First-principles data

formula, symmetry, method, result
Hf8TiSi7O32, I-42m, r2SCAN+rVV10, cell volume V 1044 Å³; number of formula units Z 2
Ga3As2Bi, I-4m2, PET-OMAD-S (machine-learned potential), cell volume V (12 atoms) 305.5 Å³; volume per atom 25.46 Å³
PbIn, "P4/nmm, no. 129", r2SCAN+rVV10, cell volume V 112.7 Å³; number of formula units Z 2
BaC2, "C2/c, no. 15", PBEsol, cell volume V 270.5 Å³; number of atoms in the cell 12
KSc3Bi2Te2, R-3m, PBEsol, "cell volume V (hexagonal axes, 24 atoms) 688.3 Å³; volume per atom 28.68 Å³"
Nb3Ta2N5, "P-6m2, no. 187", r2SCAN, cell volume V 108.3 Å³; number of atoms in the cell 10
Ti4MnRu3, P4/mmm, r2SCAN, cell volume V (Z = 1) 115.0 Å³; volume per atom 14.37 Å³
SnAcRbO4, "I4mm, no. 107", r2SCANh, cell volume V 220.1 Å³; number of atoms in the cell 14; volume per atom 15.72 Å³
BeCd3Te4, "P-43m, no. 215", r2SCAN+rVV10, cell volume V 249.3 Å³; number of atoms in the cell 8
Sc2BiAlO6, R-3, MACE-MPA-0 (machine-learned potential), "cell volume V (hexagonal axes, Z = 3) 379.3 Å³"
AgRbSiCl6, "P312, no. 149", PBEsol, cell volume V (9 atoms) 258.7 Å³
Au4SiP, R-3m, PBEsol, cell volume V (hexagonal axes) 320.5 Å³; number of formula units Z 3
MgCd5SSe5, "R3, no. 146", WC, "cell volume V (hexagonal axes, Z = 3) 973.9 Å³"
BiS3, "R3m, no. 160", PBEsol, "cell volume V (hexagonal axes, Z = 3) 293.8 Å³; volume per atom 24.48 Å³"
ZrSc2Pt3Cd3, Amm2, r2SCAN+D3(BJ), cell volume V 339.8 Å³; number of formula units Z 2; volume per atom 18.88 Å³
Cr3GaZn2Se8, "R-3m, no. 166", r2SCAN, "cell volume V (hexagonal axes, 42 atoms) 887.0 Å³; volume per atom 21.12 Å³"
Mn3NaRb4Br12, "Im-3m, no. 229", r2SCAN+U+rVV10, cell volume V (Z = 2) 1220 Å³
Ba2PdCu, R3m, HSE06, "cell volume V (hexagonal axes, Z = 3) 456.4 Å³"
WSe3, "P4/nmm, no. 129", PBEsol, cell volume V (Z = 2) 267.1 Å³
In2AgAu3Sn3, P3m1, HSE06, cell volume V 213.2 Å³; number of atoms in the cell 9
Hg2AuAlSe4, I-42m, r2SCAN+rVV10, cell volume V 422.1 Å³; number of formula units Z 2; volume per atom 26.38 Å³
SnGeSb2Te5, Cm, r2SCAN, cell volume V 593.4 Å³; number of formula units Z 2
RhClIBr, "C2, no. 5", rVV10, cell volume V (Z = 4) 446.8 Å³
Al3Cu2PtZr3, "P-62m, no. 189", HSE06, cell volume V 152.6 Å³; number of atoms in the cell 9; volume per atom 16.95 Å³
Sc2CdC, P63/mmc, r2SCAN, cell volume V 147.5 Å³; number of formula units Z 2
Pb2SnLa, "P4/mmm, no. 123", PBE, cell volume V (Z = 1) 119.6 Å³; volume per atom 29.91 Å³
Mg3CdO4, P-43m, SevenNet-0 (machine-learned potential), cell volume V 107.4 Å³; number of atoms in the cell 8
IrNiMoSi2, "P2_1/m, no. 11", r2SCAN, cell volume V 1057 Å³; number of atoms in the cell 80
SrSe3, "P-42_1m, no. 113", WC, cell volume V (8 atoms) 197.3 Å³; volume per atom 24.66 Å³
rock-salt ScSe, "Fm-3m, no. 225", PBEsol, cell volume V (Z = 4) 157.3 Å³
HgZnMg2Te4, "Pmm2, no. 25", r2SCAN, cell volume V 262.3 Å³; number of formula units Z 1
Cu3WTi4, "P4/mmm, no. 123", PBEsol, cell volume V (Z = 1) 115.8 Å³